{"compound": "rock-salt SrSe", "space_group": "Fm-3m", "system": "+1.5% uniaxial strain along [001]", "method": "PBEsol", "volumetric mass density [g/cc]": 4.601, "average distance from each atom to its closest neighbor [Å]": 3.092, "shortest Se nearest-neighbour distance [Å]": 3.092, "d_max from Se to its first coordination shell [Å]": 3.144, "strain averaged over the two transverse directions [%]": -0.180, "expt.": "unstrained SrSe (Fm-3m): density = 4.544 g/cm³"}
{"compound": "Tm6In2B", "space_group": "Fm-3m", "method": "r2SCAN", "volumetric mass density [g/cc]": 9.07, "E_hull (compound itself excluded from the hull) [meV per atom]": -24, "total DOS at the Fermi energy [per eV per atom]": 0.52}
{"compound": "Cs2Co2O5", "space_group": "Cccm, no. 66", "method": "r2SCAN+rVV10", "volumetric mass density [g/cc]": 4.44, "E_hull (compound itself excluded from the hull) [meV per atom]": 115, "atomisation energy per atom [eV per atom]": 4.21}
{"compound": "LiIn5S4", "space_group": "F-43m", "method": "PBE", "volumetric mass density [g/cc]": 3.11, "E_hull (compound itself excluded from the hull) [meV per atom]": 30, "atomisation energy per atom [eV per atom]": 3.11}
{"compound": "Tl2Ag2HfSe4", "space_group": "P4_2/nnm, no. 134", "method": "r2SCAN+rVV10", "volumetric mass density [g/cc]": 7.42, "E_hull (compound itself excluded from the hull) [meV per atom]": 53, "atomisation energy per atom [eV per atom]": 3.85}
{"compound": "NiF2", "space_group": "R-3m, no. 166", "method": "PBE", "volumetric mass density [g/cc]": 3.86, "E_hull (compound itself excluded from the hull) [meV per atom]": 69, "atomisation energy per atom [eV per atom]": 4.00, "expt.": "NiF2 (P42/mnm): cohesive energy = 4.26 eV per atom (heats of formation); NiF2 (rutile, P42/mnm): density = 4.815 g/cm³ (300 K, X-ray density)"}
{"compound": "β-PbO2", "space_group": "P4_2/mnm, no. 136", "method": "r2SCAN", "volumetric mass density [g/cc]": 9.39, "E_hull (compound itself excluded from the hull) [meV per atom]": -45, "atomisation energy per atom [eV per atom]": 3.80, "total DOS at the Fermi energy [per eV per atom]": 0.04, "expt.": "density = 9.4 g/cm³ (298 K), cohesive energy = 232.3 kcal/mol (rutile)"}
{"compound": "BaMg2F6", "space_group": "Fm-3m, no. 225", "method": "r2SCAN", "volumetric mass density [g/cc]": 3.98, "E_hull (compound itself excluded from the hull) [meV per atom]": 33, "atomisation energy per atom [eV per atom]": 5.12}
{"compound": "bcc Sn", "space_group": "Im-3m, no. 229", "method": "PBEsol", "volumetric mass density [g/cc]": 7.575, "average distance from each atom to its closest neighbor [Å]": 3.233, "lattice parameter along the a axis [Å]": 3.734, "minimum pair distance r_min around Sn sites [Å]": 3.233, "expt.": "Sn (phase not stated): density = 7.3 g/cm³ (293 K, higher of two allotrope values)"}
{"compound": "RbCuHfS3", "space_group": "Cmcm, no. 63", "method": "PBE", "volumetric mass density [g/cc]": 5.11, "E_hull (compound itself excluded from the hull) [meV per atom]": -107, "atomisation energy per atom [eV per atom]": 4.59}
{"compound": "Ca2EuWO6", "space_group": "R3, no. 146", "method": "r2SCAN", "volumetric mass density [g/cc]": 6.32, "E_hull (compound itself excluded from the hull) [meV per atom]": 28, "atomisation energy per atom [eV per atom]": 6.16}
{"compound": "InO(OH)", "space_group": "Pmn2_1, no. 31", "method": "r2SCAN+rVV10", "volumetric mass density [g/cc]": 6.18, "E_hull (compound itself excluded from the hull) [meV per atom]": -10, "atomisation energy per atom [eV per atom]": 4.30, "expt.": "density = 6.25 g/cm³ (X-ray density)"}
{"compound": "CeIr2Sn2", "space_group": "P4/nmm", "method": "r2SCAN", "volumetric mass density [g/cc]": 11.71, "atomisation energy per atom [eV per atom]": 5.58, "total DOS at the Fermi energy [per eV per atom]": 0.56}
{"compound": "BaLaIn2", "space_group": "Pmma", "method": "r2SCAN", "volumetric mass density [g/cc]": 6.19, "atomisation energy per atom [eV per atom]": 3.29, "total DOS at the Fermi energy [per eV per atom]": 0.447}
{"compound": "Li3Ga3Se4S2", "space_group": "C2", "method": "PBE", "volumetric mass density [g/cc]": 3.72, "E_hull (compound itself excluded from the hull) [meV per atom]": 12, "atomisation energy per atom [eV per atom]": 3.39}
{"compound": "Er5Si2Sb2", "space_group": "Cmce", "method": "LDA", "volumetric mass density [g/cc]": 8.99, "total DOS at the Fermi energy [per eV per atom]": 0.74}